Simulation summary

## PdTiZn6 (#123)
r²SCAN results
PDOS(EF) of titanium 3d orbitals per eV per atom of Ti: 1.24
PDOS(EF) of palladium 4d orbitals per eV per atom of Pd: 0.11
PDOS(EF) of zinc 3d orbitals per eV per atom of Zn: 0.008

## CuRh5Sc2Si2 (#127)
r²SCAN results
PDOS(EF) of scandium 3d orbitals per eV per atom of Sc: 0.35
PDOS(EF) of rhodium 4d orbitals per eV per atom of Rh: 0.33
PDOS(EF) of copper 3d orbitals per eV per atom of Cu: 0.12
PDOS(EF) of silicon 3p orbitals per eV per atom of Si: 0.19

## P3Pd7Sr2Zn (#119)
r²SCAN results
PDOS(EF) of strontium 4d orbitals per eV per atom of Sr: 0.21
PDOS(EF) of palladium 4d orbitals per eV per atom of Pd: 0.35
PDOS(EF) of zinc 3d orbitals per eV per atom of Zn: 0.005
PDOS(EF) of phosphorus 3p orbitals per eV per atom of P: 0.52

## Ag5Ca4Cu2 (#10)
r²SCAN results
PDOS(EF) of calcium 3d orbitals per eV per atom of Ca: 0.32
PDOS(EF) of copper 3d orbitals per eV per atom of Cu: 0.056
PDOS(EF) of silver 4d orbitals per eV per atom of Ag: 0.023

## Ir4P3Sr (#123)
r²SCAN results
PDOS(EF) of strontium 4d orbitals per eV per atom of Sr: 0.16
PDOS(EF) of iridium 5d orbitals per eV per atom of Ir: 0.29
PDOS(EF) of phosphorus 3p orbitals per eV per atom of P: 0.23

## Cu3F8Ru (#4)
r²SCAN+U results
PDOS(EF) of copper 3d orbitals per eV per atom of Cu: 0.85
PDOS(EF) of ruthenium 4d orbitals per eV per atom of Ru: 0.62
PDOS(EF) of fluorine 2p orbitals per eV per atom of F: 0.059

## InLa3Mg (#12)
r²SCAN results
PDOS(EF) of lanthanum 5d orbitals per eV per atom of La: 0.85
PDOS(EF) of lanthanum 4f orbitals per eV per atom of La: 0.093
PDOS(EF) of indium 5s orbitals per eV per atom of In: 0.027
PDOS(EF) of indium 5p orbitals per eV per atom of In: 0.40

## GaLaMg2Sn (#107)
r²SCAN results
PDOS(EF) of lanthanum 5d orbitals per eV per atom of La: 1.43
PDOS(EF) of lanthanum 4f orbitals per eV per atom of La: 0.13
PDOS(EF) of gallium 4s orbitals per eV per atom of Ga: 0.11
PDOS(EF) of gallium 4p orbitals per eV per atom of Ga: 0.49
PDOS(EF) of tin 5s orbitals per eV per atom of Sn: 0.094
PDOS(EF) of tin 5p orbitals per eV per atom of Sn: 0.34

## BiLa3O (#221)
r²SCAN+rVV10 results
PDOS(EF) of lanthanum 5d orbitals per eV per atom of La: 1.26
PDOS(EF) of lanthanum 4f orbitals per eV per atom of La: 0.21
PDOS(EF) of bismuth 6s orbitals per eV per atom of Bi: 0.018
PDOS(EF) of bismuth 6p orbitals per eV per atom of Bi: 0.21
PDOS(EF) of oxygen 2p orbitals per eV per atom of O: 0.12

## YScRuPd (F-43m)
r²SCAN results
PDOS(EF) of yttrium 4d orbitals per eV per atom of Y: 0.32
PDOS(EF) of scandium 3d orbitals per eV per atom of Sc: 0.32
PDOS(EF) of ruthenium 4d orbitals per eV per atom of Ru: 0.29
PDOS(EF) of palladium 4d orbitals per eV per atom of Pd: 0.22

## Ba2Pd6BiAs (R-3m)
r²SCAN results
PDOS(EF) of barium 5d orbitals per eV per atom of Ba: 0.36
PDOS(EF) of palladium 4d orbitals per eV per atom of Pd: 0.37
PDOS(EF) of bismuth 6s orbitals per eV per atom of Bi: 0.046
PDOS(EF) of bismuth 6p orbitals per eV per atom of Bi: 1.01
PDOS(EF) of arsenic 4s orbitals per eV per atom of As: 0.067
PDOS(EF) of arsenic 4p orbitals per eV per atom of As: 0.39

## B4Ir3Mg (#63)
r²SCAN results
PDOS(EF) of iridium 5d orbitals per eV per atom of Ir: 0.23
PDOS(EF) of boron 2p orbitals per eV per atom of B: 0.11

## AlAu2Zr3 (#123)
r²SCAN results
PDOS(EF) of zirconium 4d orbitals per eV per atom of Zr: 1.18
PDOS(EF) of gold 5d orbitals per eV per atom of Au: 0.11
PDOS(EF) of aluminum 3p orbitals per eV per atom of Al: 0.15

## Al3Pt2Y (#12)
r²SCAN results
PDOS(EF) of yttrium 4d orbitals per eV per atom of Y: 0.69
PDOS(EF) of platinum 5d orbitals per eV per atom of Pt: 0.20
PDOS(EF) of aluminum 3p orbitals per eV per atom of Al: 0.35

## Co3Ni3Ta2 (#47)
r²SCAN results
PDOS(EF) of tantalum 5d orbitals per eV per atom of Ta: 0.11
PDOS(EF) of cobalt 3d orbitals per eV per atom of Co: 0.80
PDOS(EF) of nickel 3d orbitals per eV per atom of Ni: 0.46

## Al2Li5Zn2 (#164)
r²SCAN results
PDOS(EF) of zinc 3d orbitals per eV per atom of Zn: 0.007
PDOS(EF) of aluminum 3p orbitals per eV per atom of Al: 0.59

## Fe4Sc11 (#225)
r²SCAN results
PDOS(EF) of scandium 3d orbitals per eV per atom of Sc: 0.51
PDOS(EF) of iron 3d orbitals per eV per atom of Fe: 0.27

## BiPd6Sb (#51)
r²SCAN results
PDOS(EF) of palladium 4d orbitals per eV per atom of Pd: 0.39
PDOS(EF) of bismuth 6s orbitals per eV per atom of Bi: 0.13
PDOS(EF) of bismuth 6p orbitals per eV per atom of Bi: 0.47
PDOS(EF) of antimony 5s orbitals per eV per atom of Sb: 0.17
PDOS(EF) of antimony 5p orbitals per eV per atom of Sb: 0.49

## PtSbYb (#216)
r²SCAN results
PDOS(EF) of ytterbium 5d orbitals per eV per atom of Yb: 0.35
PDOS(EF) of ytterbium 4f orbitals per eV per atom of Yb: 3.94
PDOS(EF) of platinum 5d orbitals per eV per atom of Pt: 0.23
PDOS(EF) of antimony 5s orbitals per eV per atom of Sb: 0.014
PDOS(EF) of antimony 5p orbitals per eV per atom of Sb: 0.35

## Cu2Er2In (#127)
r²SCAN results
PDOS(EF) of erbium 5d orbitals per eV per atom of Er: 1.13
PDOS(EF) of copper 3d orbitals per eV per atom of Cu: 0.095
PDOS(EF) of indium 5s orbitals per eV per atom of In: 0.021
PDOS(EF) of indium 5p orbitals per eV per atom of In: 0.51

## Co7Zn (#225)
r²SCAN results
PDOS(EF) of cobalt 3d orbitals per eV per atom of Co: 0.91
PDOS(EF) of zinc 3d orbitals per eV per atom of Zn: 0.045

## Fe8GeHf3 (#160)
r²SCAN results
PDOS(EF) of hafnium 5d orbitals per eV per atom of Hf: 0.29
PDOS(EF) of iron 3d orbitals per eV per atom of Fe: 0.33
PDOS(EF) of germanium 4s orbitals per eV per atom of Ge: 0.036
PDOS(EF) of germanium 4p orbitals per eV per atom of Ge: 0.29

## In2MgTi (#123)
r²SCAN results
PDOS(EF) of titanium 3d orbitals per eV per atom of Ti: 1.02
PDOS(EF) of indium 5s orbitals per eV per atom of In: 0.072
PDOS(EF) of indium 5p orbitals per eV per atom of In: 0.34

## FePdRh2 (#123)
r²SCAN results
PDOS(EF) of iron 3d orbitals per eV per atom of Fe: 0.40
PDOS(EF) of rhodium 4d orbitals per eV per atom of Rh: 1.36
PDOS(EF) of palladium 4d orbitals per eV per atom of Pd: 1.17